Computed values

[DFT-PBEsol] Tl2Ga2S2TeSe (Pm): E_form = -0.30 eV atom⁻¹
[MACE-MPA-0 (machine-learned potential)] sodium lanthanum titanate (P4/mmm), uniaxially strained by -1.6% along [110]: E(ε) − E(0) = 2.416 meV atom⁻¹, axial stress under uniaxial loading (tensile positive) = -4.038 GPa
[DFT (r2SCAN)] SrPd8P2 (C2/m): reflectivity (450 nm) = 53 %, reflectivity (550 nm) = 56 %, reflectivity (633 nm) = 57 %, reflectivity (650 nm) = 57 %
[r2SCAN+rVV10] KDy(C2O4)(SO4)·H2O (P21/c): B/G = 2.12, speed of longitudinal sound waves = 5.02 km s⁻¹, S-wave velocity V_S = 2.70 km s⁻¹, average sound speed v_avg = 3.02 km s⁻¹, Debye temperature θ_D = 399 K, minimum phonon thermal conductivity = 1.1 W/(m K)
[DFT (r2SCAN)] Ba2Pt6AsP (R-3m): imaginary dielectric function ε_2 (interband only) at 0.5 eV = 75, imaginary dielectric function ε_2 (interband only) at 0.75 eV = 43, imaginary dielectric function ε_2 (interband only) at 1 eV = 22, imaginary dielectric function ε_2 (interband only) at 1.25 eV = 17, imaginary dielectric function ε_2 (interband only) at 1.5 eV = 14, imaginary dielectric function ε_2 (interband only) at 2 eV = 17
[hybrid DFT (HSE06)] HfSiO4 (I41/amd), Mo on Si's site: ε(−/3−) − E_v = 6.52 eV, E_c − ε(−/3−) = 0.71 eV, ε(3−/4−) − E_v = 6.71 eV, E_c − ε(3−/4−) = 0.52 eV
[DFT (r2SCAN)] Ba2MgCu3As4 (P-4m2): real part of the dielectric constant at a wavelength of 633 nm = 9.7, Im(ε) at 633 nm = 6.1
[DFT (r2SCAN)] wurtzite-derived Zn3WN4: position of the strongest Raman peak = 889 cm-1, integrated intensity of the strongest Raman line as a percentage of the total = 72, scattering efficiency of the strongest Raman-active phonon = 1400 ×10⁻⁹ per cm per sr, sum of the scattering efficiencies of all Raman lines = 1900 ×10⁻⁹ per cm per sr, average high-frequency dielectric constant ε_∞ = 6.33
[hybrid DFT (HSE06)] Mg2BN2Cl (P63/mmc): calculated energy band gap = 4.36 eV
[DFT (r2SCAN)] Heusler Fe2CrSi(100) surface, outermost layer 2 Fe, subsurface CrSi and, on the other side, outermost layer CrSi, subsurface 2 Fe: surface energy averaged over both terminations = 2.41 J m-2, average tensile surface stress (τ_11 + τ_22)/2 = 3.4 N/m
[r2SCAN+rVV10] KCuUTe3 (Cmcm): m_e*[001] = 1.6 m_0, electron effective mass along the a axis = 1.7 m_0, electron effective mass along b = 28 m_0
[HSE06 with spin–orbit coupling] junction between GaAs and In0.375Al0.3125Ga0.3125P, coherently strained to (001)-oriented GaAs: valence-band edge of GaAs above that of In0.375Al0.3125Ga0.3125P = 0.645 eV, calculated band gap E_g of GaAs = 1.304 eV, calculated band gap E_g of In0.375Al0.3125Ga0.3125P = 2.097 eV